Sc₃CoNi₂ (space group P4/mmm)
functional: PBEsol+DMFT
electronic heat capacity coefficient γ: 11.166 mJ/(mol K²)

Hf6CrPb2 (space group P-62m)
functional: PBEsol+DMFT
electronic heat capacity coefficient γ: 17.280 mJ/(mol K²)

Ti₂N (space group P3̄1m)
functional: PBEsol+DMFT
electronic heat capacity coefficient γ: 6.609 mJ/(mol K²)

(110) HfPtNiIn surface (space group F4̄3m), slab thickness = 4.5 Å
functional: PBEsol+DMFT
electronic heat capacity coefficient γ: 8.652 mJ/(mol K²)